Formula & Symmetry & System & Theory & Remark & Result \\
\hline
Pd5Si2F2 & P21, monoclinic & - & DFT-r2SCAN & - & density 7.09 g/cc; E_compound − E_competing phases 132 meV atom⁻¹; E_coh per atom 4.72 eV atom⁻¹; total DOS at the Fermi energy 0.27 per eV per atom \\
YZrPt & P4/nmm, tetragonal & - & rSCAN & - & atomic volume 24 Å^3/atom \\
Na2Ni3Se4 & Fmmm, orthorhombic & - & DFT-r2SCAN & - & electron effective mass m_e* along the a direction 0.47 mₑ; electron effective mass along the c axis 0.50 mₑ; electron effective mass m_e* along the b direction 1.1 mₑ \\
AuIn2 & C2/m, monoclinic & - & DFT-r2SCAN & - & abs. cross section per particle volume (small sphere in water, 400–700 nm) 8.6 μm²/μm³; abs. cross section per particle volume (small sphere in water, 700–1350 nm) 3.2 μm²/μm³ \\
Y2CoNiGe4 & Amm2, orthorhombic & - & DFT-r2SCAN & - & ρλ product along the least favorable axis 37.3 ×10⁻¹⁶ Ω m² \\
Na2LiTaNb2O6(0001) slab & P63/mmc, hexagonal & - & DFT-r2SCAN & may be polar & γ_surf 1.1 J m-2 \\
Cr5Ge3C & P63/mcm, hexagonal & -3.6% strain along the [0001] axis, no transverse cell relaxation & DFT-PBEsol & - & total magnetic moment per atom 0.0 μ_B/atom \\
Ba2ScF8 & C2/m, monoclinic & - & DFT-r2SCAN & - & calculated change in the smallest direct energy gap per unit volumetric strain 0.70 eV; logarithmic derivative of the magnetic moment with respect to volume 0.03; bulk modulus under hydrostatic loading 27.4 GPa \\
La5RhGa2 & Pbam, orthorhombic & - & DFT-r2SCAN & - & colour parameter L* 80; CIELAB a* -2; CIE 1976 b* coordinate 4; chroma (C*_ab) 4 \\
La2NiGaO6 & C2/m & spins ferromagnetic & DFT-PBEsol & - & E_f -2.5 eV atom⁻¹ \\
Zr3NiPd2Zn3 & P-62m, hexagonal & - & DFT-r2SCAN & - & V_zz(Zn) -0.41 ×10²¹ V/m²; (V_xx − V_yy)/V_zz at the Zn site 0.24; Zn NQCC (absolute value) 1.20 MHz; max. NQR freq. (Zn) 0.355 MHz \\
LiGdTe2 & R-3m, rhombohedral & - & r²SCAN+rVV10 & - & ∂E_g/∂p -117 meV/GPa; calculated slope of E_g versus the natural logarithm of volume 4.17 eV; calculated change in the smallest direct energy gap per unit volumetric strain 2.04 eV; logarithmic derivative of the magnetic moment with respect to volume 0.01; bulk modulus under hydrostatic loading 35.6 GPa \\